First-principles data

DFT (r2SCAN) gives Ca$_{3}$GaN$_{3}$ (Cmcm, No. 63) (for T = 300 K) a lattice thermal conductivity along the a axis within a single 100 nm grain of 3.6 W/(m K), a b-axis lattice thermal conductivity of a single 100 nm grain of 3.5 W/(m K) and a lattice thermal conductivity κ$_{L}$ of an individual 100 nm crystallite along the c axis of 4.2 W/(m K).

DFT (r2SCAN) gives Al$_{2}$GeSe (I$\bar{4}$2d, No. 122) a directionally averaged hole effective mass (harmonic mean) of 0.531 m₀.